DFT results

r2SCAN+rVV10 gives antifluorite Rb2O (Fm-3m) a vibrational free energy at 50 K of 23 meV per atom, a vibrational free energy at 100 K of 17 meV per atom, a vibrational free energy at 200 K of -9 meV per atom, a vibrational free energy at 298 K of -47 meV per atom, a vibrational free energy at 600 K of -205 meV per atom and a vibrational free energy at 1000 K of -475 meV per atom. r2SCAN with spin–orbit coupling predicts that free holes in MgHgTe₂ (Pmn2₁) (remark: The undoped crystal's own electrons and holes change the coefficient by 10 μV/K or more up to 10¹⁸ per cm³ at 900 K, and the second set's often at heavier doping and lower temperature too. Those values hang on the gap, and on giving electrons and holes the same relaxation time. r2SCAN usually makes a gap too narrow. HSE06 gives these bands a gap of 1.14 eV) has a thermopower at 300 K for a doping level of 1e+18 cm⁻³ of 458 μV K⁻¹, a thermopower at 300 K for a doping level of 1e+19 cm⁻³ of 272 μV K⁻¹, a thermopower at 300 K for a doping level of 1e+20 cm⁻³ of 128 μV K⁻¹ and a thermopower at 300 K for a doping level of 1e+21 cm⁻³ of 25 μV K⁻¹. r2SCAN+rVV10 predicts that Bi2Te3-type In2Te3 (R-3m) has a normalized first moment of the occupied Te 5p projected density of states about EF of -2.30 eV. r2SCAN gives Y₄CO₂N (I4/mmm) an average interband ε₂ between 800 and 2500 nm of 4.1. r2SCAN predicts that ZnO (R3m) has an average QTAIM charge of Zn of 1.28 e and an average QTAIM charge of O of -1.28 e. r2SCAN+U predicts that RbK₂UF₆ (R3) has a U magnetic moment of 2.47 μB. r2SCAN gives Ba2Cu2ZrS5 (C2/m) an energy above the ground-state hull of 0.0 meV per atom, an atomisation energy per atom of 4.91 eV per atom and a density of 4.86 g/cm^3. PBEsol predicts that V2MoO8 (Cmm2) (-1% biaxial strain in the (010) plane) has a calculated band gap of 0.7 eV.